First-principles data

With DFT (r2SCAN), we obtain for Mg2Sn5Te8 (P-3m1) a volume of 33.4 Å³ per atom.
With DFT (r2SCAN), we obtain for ZrTi2Te (Cmcm) a volume of 19.9 Å³ per atom.
Calculations on Ca₃ZnO₄ (P4/mmm, No. 123) with r2SCAN+rVV10 yield a volume of 12.7 Å³ per atom.
With optB86b-vdW, we obtain for HfTa₄ (C2/m, No. 12) a volume of 18.6 Å³ per atom.
Calculations on ordered Cs₁.₅K₀.₅OsO₄ (P-3m1, No. 164) with DFT (r2SCAN) yield a volume of 21.6 Å³ per atom.
Calculations on CoGeO₄ (Cmmm, No. 65) with DFT (r2SCAN) yield a volume of 9.0 Å³ per atom.
Calculations on Mn(IO₃)₂ (P2₁, No. 4) with DFT (r2SCAN) yield a volume of 15.4 Å³ per atom.
With DFT (r2SCAN), we obtain for YAu₂In₂ (I4/mmm, No. 139) a volume of 22.7 Å³ per atom.
Calculations on Cu3NiV4O14 (P1) with DFT (r2SCAN) yield a volume of 13.2 Å³ per atom.